Computed values

Crystal & Space group & Theory & Mass-specific heat capacity at room temperature [J/g·K] & Electronic heat capacity [J/(mol K)] \\
\hline
Ta5Ge3 & I4/mcm, No. 140 & r²SCAN & 0.173 & 2.4 \\
IrAl3 & P6_3/mmc, No. 194 & r²SCAN & 0.327 & 0.4 \\
delta′-dititanium nitride (Ti2N) & I4_1/amd, No. 141 & r²SCAN & 0.535 & 0.9 \\
Ti3TaC4 & Pm-3m, No. 221 & r²SCAN & 0.381 & 1.6 \\
V3B2 & P4/mbm & r²SCAN & 0.524 & 1.0 \\
TaW3 & Immm, No. 71 & r²SCAN & 0.132 & 1.2 \\
TiRu3O8 & Immm, No. 71 & r²SCAN & 0.471 & 2 \\
Hf6Pd7Al16 & Fm-3m & r²SCAN & 0.298 & 6 \\
hexagonal yttrium disilicide (YSi2) & - & r²SCAN & 0.506 & 1.2 \\
Mg4IrPdSi2 & P-6m2 & r²SCAN & 0.405 & 0.8 \\
Rh2Al5 & P6_3/mmc, No. 194 & r²SCAN & 0.461 & 0.7 \\
V3GeC & Cmcm, No. 63 & r²SCAN & 0.442 & 2.0 \\
ScNiGa2 & Cmcm, No. 63 & r²SCAN & 0.396 & 1.2 \\
Pt2Si & I4/mmm & r²SCAN & 0.168 & 0.6 \\
Sc2Al & P63/mmc & r²SCAN & 0.617 & 2.1 \\
SrFe4Sb12 & Im-3, No. 204 & r²SCAN & 0.235 & 3 \\